{"formula": "Ag3Te6BrCl2", "sg": "P1", "xc": "SG4", "remark": "doubtful: the average over energy may be far from the value at the Fermi level itself, and can even change the other way", "density of states within about 0.4 eV of the Fermi level [states/eV per atom]": 0.249}
{"formula": "Mg2SnS3O", "sg": "Cm", "case": "+1.8% shear, axes [001] and [010]", "xc": "DD-r2SCANH", "calculated smallest direct gap [eV]": 1.983}